## cubic K2LiGaF6 [No. 225], Li_{Ga}, under the most favorable growth conditions for the defect
r2SCAN with HSE06 band edges results
remark: further charges may be stable
defect formation energy with EF halfway between the VBM and CBM: -1.51 eV

## alpha-NaFeO2-type SrHfN2 [R-3m], S on N's site, in the growth that favours it most
r2SCAN with HSE06 band edges results
defect formation energy with EF halfway between the VBM and CBM: 1.84 eV